Within r²SCAN, a (110) slab of ScMg$_{3}$ (#221) is found to have a work function of 3.66 eV.